First-principles data

r2SCAN run on Cu2Hf4AsP (Pm) finished: interband ε2 (0.5 eV) = 37, interband ε2 (0.75 eV) = 30, interband ε2 (1 eV) = 20, interband ε2 (1.25 eV) = 16, interband ε2 (1.5 eV) = 14, interband ε2 (2 eV) = 13
r2SCAN run on Sr2Rh5As4 (Fmmm) finished: interband ε2 (0.5 eV) = 78, interband ε2 (0.75 eV) = 43, interband ε2 (1 eV) = 30, interband ε2 (1.25 eV) = 19, interband ε2 (1.5 eV) = 13, interband ε2 (2 eV) = 14
r2SCAN run on Zn5CuPd2Mg2 (P4/mbm) finished: interband ε2 (3 eV) = 6.9, interband ε2 (5 eV) = 4.6
r2SCAN run on RuMn4W (F-43m) finished: interband ε2 (3 eV) = 26, interband ε2 (5 eV) = 12
r2SCAN run on InPd12Mg3 (P4/mmm) finished: interband ε2 (3 eV) = 9.5, interband ε2 (5 eV) = 4.7
r2SCAN+rVV10 run on In4BiTe3 (I4/mmm) finished: interband ε2 (3 eV) = 14, interband ε2 (5 eV) = 5.8
r2SCAN run on Ca2Cu3Ge2 (C2/m) finished: interband ε2 (3 eV) = 8.2, interband ε2 (5 eV) = 6.5
r2SCAN run on AuIr2RhLa6 (R3) finished: interband ε2 (0.5 eV) = 67, interband ε2 (0.75 eV) = 43, interband ε2 (1 eV) = 34, interband ε2 (1.25 eV) = 27, interband ε2 (1.5 eV) = 20, interband ε2 (2 eV) = 13
r2SCAN run on Be12Pt (I4/mmm) finished: interband ε2 (0.5 eV) = 26, interband ε2 (0.75 eV) = 25, interband ε2 (1 eV) = 22, interband ε2 (1.25 eV) = 21, interband ε2 (1.5 eV) = 22, interband ε2 (2 eV) = 15
r2SCAN run on InAuPdNi (Pmmm) finished: interband ε2 (0.5 eV) = 38, interband ε2 (0.75 eV) = 71, interband ε2 (1 eV) = 65, interband ε2 (1.25 eV) = 43, interband ε2 (1.5 eV) = 31, interband ε2 (2 eV) = 21
r2SCAN run on HfTiW (Imma) finished: interband ε2 (0.5 eV) = 118, interband ε2 (0.75 eV) = 42, interband ε2 (1 eV) = 31, interband ε2 (1.25 eV) = 35, interband ε2 (1.5 eV) = 28, interband ε2 (2 eV) = 24
r2SCAN run on ZnRh2Zr (P4/mmm) finished: interband ε2 (0.5 eV) = 32, interband ε2 (0.75 eV) = 36, interband ε2 (1 eV) = 30, interband ε2 (1.25 eV) = 30, interband ε2 (1.5 eV) = 30, interband ε2 (2 eV) = 21
r2SCAN run on Ag4La3Si4 (Immm) finished: interband ε2 (0.5 eV) = 26, interband ε2 (0.75 eV) = 17, interband ε2 (1 eV) = 14, interband ε2 (1.25 eV) = 17, interband ε2 (1.5 eV) = 18, interband ε2 (2 eV) = 17
r2SCAN run on TiZn3 (P63/mmc) finished: interband ε2 (0.5 eV) = 35, interband ε2 (0.75 eV) = 43, interband ε2 (1 eV) = 33, interband ε2 (1.25 eV) = 28, interband ε2 (1.5 eV) = 25, interband ε2 (2 eV) = 15
r2SCAN run on La2Pd4AlSn3 (P-4m2) finished: interband ε2 (0.5 eV) = 65, interband ε2 (0.75 eV) = 35, interband ε2 (1 eV) = 20, interband ε2 (1.25 eV) = 17, interband ε2 (1.5 eV) = 14, interband ε2 (2 eV) = 14
r2SCAN run on Ta3Al2N (P4132) finished: interband ε2 (3 eV) = 16, interband ε2 (5 eV) = 10
r2SCAN run on IrPd4Zn5 (P4/mmm) finished: interband ε2 (0.5 eV) = 47, interband ε2 (0.75 eV) = 28, interband ε2 (1 eV) = 26, interband ε2 (1.25 eV) = 22, interband ε2 (1.5 eV) = 18, interband ε2 (2 eV) = 13
r2SCAN run on Au3RhZr2 (P4mm) finished: interband ε2 (3 eV) = 20, interband ε2 (5 eV) = 11
r2SCAN run on ScRhIrIn (F-43m) finished: interband ε2 (0.5 eV) = 55, interband ε2 (0.75 eV) = 54, interband ε2 (1 eV) = 48, interband ε2 (1.25 eV) = 39, interband ε2 (1.5 eV) = 28, interband ε2 (2 eV) = 12
r2SCAN run on Pd5Te (C2/m) finished: interband ε2 (3 eV) = 11, interband ε2 (5 eV) = 6.0
r2SCAN run on Hf4PdAl (I422) finished: interband ε2 (0.5 eV) = 99, interband ε2 (0.75 eV) = 83, interband ε2 (1 eV) = 52, interband ε2 (1.25 eV) = 36, interband ε2 (1.5 eV) = 30, interband ε2 (2 eV) = 17
r2SCAN run on Sc4TeSe3 (Pmmm) finished: interband ε2 (0.5 eV) = 34, interband ε2 (0.75 eV) = 15, interband ε2 (1 eV) = 7.0, interband ε2 (1.25 eV) = 5.5, interband ε2 (1.5 eV) = 6.0, interband ε2 (2 eV) = 3.1
r2SCAN+rVV10 run on PdLaBaSe3 (Cmcm) finished: interband ε2 (3 eV) = 6.0, interband ε2 (5 eV) = 5.8
r2SCAN run on FeSiP6 (C2/m) finished: interband ε2 (3 eV) = 18, interband ε2 (5 eV) = 20